DFT results

* La6Sb3P2Se in C2/m, no. 12: r2SCAN+rVV10 cell volume V (Z = 2) 747.6 Å³
* Y4NiPd3 in Pmm2, no. 25: r2SCAN cell volume V (8 atoms) 174.2 Å³
* ScPd6Au2 in P42/mnm, no. 136: r2SCAN cell volume V (18 atoms) 284.4 Å³
* Y4In in C2/m, no. 12: r2SCAN cell volume V 599.2 Å³, number of formula units Z 4
* PbGe3Si2N8 in R3m, no. 160: PBEsol cell volume V (hexagonal axes) 429.1 Å³, number of atoms in the cell 42
* La2Th2O7 in P-4m2, no. 115: r2SCAN cell volume V 180.7 Å³, number of formula units Z 1, volume per atom 16.43 Å³
* Li12SnSb3 in Pm-3m, no. 221: r2SCAN cell volume V 282.2 Å³, number of formula units Z 1
* HfTaSi in Ima2, no. 46: SOGGA cell volume V 201.1 Å³, number of atoms in the cell 12
* Ta5Au in Cmmm: r2SCAN cell volume V (Z = 2) 212.7 Å³
* rock-salt ZrN in Fm-3m, no. 225: LDA cell volume V (8 atoms) 92.64 Å³
* TaWNi2B2 in P21/m: r2SCAN cell volume V (12 atoms) 126.1 Å³
* ScUCo3Ge in P63mc, no. 186: HSE06 cell volume V (Z = 2) 166.8 Å³
* rock-salt AlAs: PET-OMat-S (machine-learned potential) cell volume V 149.6 Å³, number of atoms in the cell 8
* Sc5In2Al in I4/mmm, no. 139: r2SCAN cell volume V (16 atoms) 354.4 Å³
* K3LaO3 in Imma, no. 74: r2SCAN cell volume V 619.1 Å³, number of atoms in the cell 28
* GaSH in P1, no. 1: PBEsol+D3(BJ) cell volume V 103.8 Å³, number of atoms in the cell 6, volume per atom 17.30 Å³